First-principles data

monoclinic Hf₂RhIrAs₂ (space group #6), Te on the As site (TeAs), site 1b at 0.12 0.5 0.88
functional: hybrid DFT (HSE06)
(+/0) CTL above the VBM: 0.56 eV
(+/0) CTL below the CBM: 0.00 eV

tetragonal Pb₄ZrTi₃O₁₂ (PZT 25/75) (space group #107), Al on the Ti site (AlTi), site 4b at 0 0.5 0.27
functional: hybrid DFT (HSE06)
remark: further charges may be stable
(+/-) CTL above the VBM: 0.20 eV
(+/-) CTL below the CBM: 3.13 eV

defect chalcopyrite HgAl₂Se₄ (space group #82), Li on the Hg site (LiHg)
functional: DD-RSH-CAM
remark: further charges may be stable
(+/0) CTL above the VBM: 0.54 eV
(+/0) CTL below the CBM: 2.36 eV
(0/-) CTL above the VBM: 0.62 eV
(0/-) CTL below the CBM: 2.28 eV

HfZrO₄ (hafnium zirconate) (space group #2), H interstitial (Hᵢ)
functional: hybrid DFT (HSE06)
(+/-) CTL above the VBM: 4.02 eV
(+/-) CTL below the CBM: 1.41 eV